Compound	Symmetry	Case	Functional	Result	measured
EuAuAs	P63/mmc	-	r²SCAN	E_above_hull 0.0 meV/atom; atomization energy per atom 3.88 eV/atom; density of states at the Fermi level 0.14 per eV per atom; unenhanced Sommerfeld coefficient γ 0.96 mJ/(mol K²); crystallographic density D<sub>x</sub> 9.92 g cm⁻³; heat of formation with spin-orbit effects included -1.065 eV/atom	-
Co<sub>2</sub>Cu<sub>2</sub>Ni	C2/m	-	PBEsol+DMFT	γ<sub>el</sub> 110.70 mJ/(mol K²)	-
α-strontium metasilicate (SrSiO3)	-	-	r²SCAN	vibrational contribution to the entropy at 50 K 6.5 J/(mol K); vibrational contribution to the entropy at 100 K 25.5 J/(mol K); vibrational contribution to the entropy at 200 K 63.5 J/(mol K); vibrational contribution to the entropy at 298 K 95.0 J/(mol K); vibrational contribution to the entropy at 600 K 165.0 J/(mol K); vibrational contribution to the entropy at 1000 K 223.5 J/(mol K)	standard entropy = 96.6 J/(mol K) (298 K)
TiCuSi	P-62m	-	r²SCAN	E_above_hull 25 meV/atom; atomization energy per atom 4.96 eV/atom; density of states at the Fermi level 0.26 per eV per atom; unenhanced Sommerfeld coefficient γ 1.83 mJ/(mol K²); crystallographic density D<sub>x</sub> 5.65 g cm⁻³	-
CuMgSnS<sub>4</sub>	Imma	-	r²SCAN	E_above_hull 95 meV/atom; atomization energy per atom 3.65 eV/atom; density of states at the Fermi level 0.61 per eV per atom; unenhanced Sommerfeld coefficient γ 10.15 mJ/(mol K²); crystallographic density D<sub>x</sub> 4.00 g cm⁻³; heat of formation with spin-orbit effects included -0.691 eV/atom	-
In<sub>2</sub>Ta<sub>2</sub>NbSe<sub>6</sub>	R32	-	r²SCAN	E_above_hull 7 meV/atom; atomization energy per atom 4.68 eV/atom; density of states at the Fermi level 0.30 per eV per atom; unenhanced Sommerfeld coefficient γ 7.7 mJ/(mol K²); crystallographic density D<sub>x</sub> 7.08 g cm⁻³; heat of formation with spin-orbit effects included -0.825 eV/atom	-
ScMg<sub>2</sub>Si<sub>2</sub>	P2<sub>1</sub>/c	-	PET-MAD, harmonic, at constant volume, on a structure that the potential relaxed and DFT didn't	harmonic vibrational heat capacity at T = 298 K using a machine-learning force field (MLFF) 110.5 J/(mol K)	-
Sc<sub>3</sub>VC<sub>3</sub>	Cmcm	-	r²SCAN	E_above_hull 63 meV/atom; atomization energy per atom 6.25 eV/atom; density of states at the Fermi level 0.09 per eV per atom; unenhanced Sommerfeld coefficient γ 1.54 mJ/(mol K²); crystallographic density D<sub>x</sub> 3.82 g cm⁻³	-
LiTaTeO<sub>6</sub>	R3	-	r²SCAN, quasi-harmonic to first order, at constant pressure, with the electrons' part, if any	heat capacity at constant pressure at 300 K (r2SCAN) 166.5 J/(mol K)	-
Ca5GaAl4Si5	P-6m2	-	r²SCAN	E_above_hull 10 meV/atom; atomization energy per atom 3.86 eV/atom; density of states at the Fermi level 0.38 per eV per atom; unenhanced Sommerfeld coefficient γ 13.7 mJ/(mol K²); crystallographic density D<sub>x</sub> 2.60 g cm⁻³	-
VGeP	I4mm	-	PBEsol+DMFT	γ<sub>el</sub> 5.070 mJ/(mol K²)	-
LiSr<sub>2</sub>SiO<sub>4</sub>F	P2<sub>1</sub>/m	-	r²SCAN	isochoric heat capacity C<sub>V</sub> at T = 50 K 35.1 J/(mol K); isochoric heat capacity C<sub>V</sub> at T = 100 K 84.6 J/(mol K); isochoric heat capacity C<sub>V</sub> at T = 200 K 141.3 J/(mol K); isochoric heat capacity C<sub>V</sub> at T = 298 K 171.0 J/(mol K); isochoric heat capacity C<sub>V</sub> at T = 600 K 205.2 J/(mol K); isochoric heat capacity C<sub>V</sub> at T = 1000 K 216.9 J/(mol K)	-
TiFeSi2	Pbam	-	r²SCAN	E_above_hull 0.0 meV/atom; atomization energy per atom 5.24 eV/atom; density of states at the Fermi level 0.47 per eV per atom; unenhanced Sommerfeld coefficient γ 4.44 mJ/(mol K²); crystallographic density D<sub>x</sub> 5.19 g cm⁻³	-
Ru<sub>2</sub>Co<sub>2</sub>Cu<sub>2</sub>AlGa	P4mm	m/n superlattice, m = 2, n = 2	PBEsol+DMFT	γ<sub>el</sub> 40.928 mJ/(mol K²)	-
CoCu<sub>3</sub>Al<sub>2</sub>	C2/m	-	PBEsol+DMFT	γ<sub>el</sub> 48.012 mJ/(mol K²)	-
Gd<sub>3</sub>Y<sub>13</sub>O<sub>24</sub>	C2	-	r²SCAN	isochoric heat capacity C<sub>V</sub> at T = 50 K 104 J/(mol K); isochoric heat capacity C<sub>V</sub> at T = 100 K 324 J/(mol K); isochoric heat capacity C<sub>V</sub> at T = 200 K 660 J/(mol K); isochoric heat capacity C<sub>V</sub> at T = 298 K 808 J/(mol K); isochoric heat capacity C<sub>V</sub> at T = 600 K 944 J/(mol K); isochoric heat capacity C<sub>V</sub> at T = 1000 K 976 J/(mol K)	-
Hf<sub>2</sub>Zn<sub>2</sub>In	P4/mbm	-	r²SCAN	E_above_hull 49 meV/atom; atomization energy per atom 3.86 eV/atom; density of states at the Fermi level 0.32 per eV per atom; unenhanced Sommerfeld coefficient γ 3.80 mJ/(mol K²); crystallographic density D<sub>x</sub> 10.87 g cm⁻³; heat of formation with spin-orbit effects included -0.244 eV/atom	-
La<sub>3</sub>Rh<sub>2</sub>Ge<sub>3</sub>	Cmcm	-	r²SCAN	E_above_hull 61 meV/atom; atomization energy per atom 5.21 eV/atom; density of states at the Fermi level 0.61 per eV per atom; unenhanced Sommerfeld coefficient γ 11.44 mJ/(mol K²); crystallographic density D<sub>x</sub> 7.58 g cm⁻³	-
C<sub>16</sub>H<sub>18</sub>Cs<sub>2</sub>N<sub>4</sub>O<sub>12</sub>V<sub>2</sub>	P-1	-	r²SCAN+rVV10	vibrational contribution to the entropy at 50 K 103 J/(mol K); vibrational contribution to the entropy at 100 K 248 J/(mol K); vibrational contribution to the entropy at 200 K 502 J/(mol K); vibrational contribution to the entropy at 298 K 713 J/(mol K); vibrational contribution to the entropy at 600 K 1253 J/(mol K); vibrational contribution to the entropy at 1000 K 1771 J/(mol K)	-
Ti2CrRu	P4/mmm	-	r²SCAN	E_above_hull 50 meV/atom; atomization energy per atom 5.17 eV/atom; density of states at the Fermi level 0.92 per eV per atom; unenhanced Sommerfeld coefficient γ 8.64 mJ/(mol K²); crystallographic density D<sub>x</sub> 7.12 g cm⁻³	-
BaSrRh2Si2	P4mm	-	r²SCAN+rVV10	E_above_hull 2 meV/atom; atomization energy per atom 5.08 eV/atom; density of states at the Fermi level 0.47 per eV per atom; unenhanced Sommerfeld coefficient γ 6.60 mJ/(mol K²); crystallographic density D<sub>x</sub> 5.18 g cm⁻³	-
CsScGeS₃	No. 11	-	r²SCAN+rVV10	vibrational contribution to the entropy at 50 K 27.6 J/(mol K); vibrational contribution to the entropy at 100 K 72.6 J/(mol K); vibrational contribution to the entropy at 200 K 148.2 J/(mol K); vibrational contribution to the entropy at 298 K 201.6 J/(mol K); vibrational contribution to the entropy at 600 K 301.8 J/(mol K); vibrational contribution to the entropy at 1000 K 377.4 J/(mol K)	-
T′-phase lanthanum cuprate (La2CuO4)	-	biaxially strained by -0.75% in the (100) plane	PBEsol+DMFT	γ<sub>el</sub> 2.681 mJ/(mol K²)	-
YIn<sub>2</sub>Bi	P4/mmm	-	r²SCAN+rVV10	E_above_hull 95 meV/atom; atomization energy per atom 3.52 eV/atom; density of states at the Fermi level 0.43 per eV per atom; unenhanced Sommerfeld coefficient γ 4.00 mJ/(mol K²); crystallographic density D<sub>x</sub> 8.34 g cm⁻³; heat of formation with spin-orbit effects included -0.465 eV/atom	-